MgPd2Zr (110) surface (Fm-3m, #225), 9.2 Å slab by PBEsol -> electron work function 3.98 eV